Hf2SnN [R3m] by r²SCAN -> ⟨q_Bader⟩(Hf) 1.45 e, ⟨q_Bader⟩(Sn) -0.94 e, ⟨q_Bader⟩(N) -1.97 e
ZrSe3 [P21/m], +2% uniaxial strain along [010] by LDA -> theoretical Eg (direct) 0.680 eV